rhombohedral ZnGaF6 (R-3) / r2SCAN / cell volume per atom: 11.7 Å3/atom
non-crystalline B0.51Mg0.26Si0.13Ca0.1O1.385 / r2SCAN+rVV10 (remark: a learned potential made the glass; this method failed its lab check; its conductivities tend to be low) / AF thermal conductivity at room temperature: 0.833 W m-1 K-1 / thermal diffusivity at room temperature: 0.389 mm²/s
orthorhombic Hf3CuZn3 (Imm2) / r2SCAN / principal component of the electric field gradient at the copper site: 5.73 ×10²¹ V/m² / quadrupole asymmetry parameter for copper: 0.04 / Cu quadrupolar coupling constant CQ (absolute value): 30.5 MHz / maximum copper nuclear quadrupole resonance (NQR) frequency: 15.2 MHz
In2PuO6 (P42/mnm) / r2SCAN+U / VBM offset between the two spin channels: 0.39 eV / conduction band edge splitting ΔEc between spin channels: 1.06 eV
orthorhombic Sc2Mg3Ni2 (Cmmm) / r2SCAN / smallest nickel–nickel separation d_min: 2.43 Å / nearest-neighbour Sc–Ni distance: 2.61 Å / nearest-neighbour Mg–Ni distance: 2.71 Å / smallest magnesium–magnesium separation d_min: 3.10 Å
Mg3ZrCo8 (R3m) / r2SCAN / N(EF): 0.87 per eV per atom
chrysoberyl (beryllium aluminium oxide) / HSE06+D3 / calculated energy band gap: 8.65 eV [measured: band gap = 9.0 eV (approximate value)]
orthorhombic La4InSi3 (Pmm2) / r2SCAN / logarithmic volume derivative of the magnetic moment: 0.16 / bulk modulus: 63.5 GPa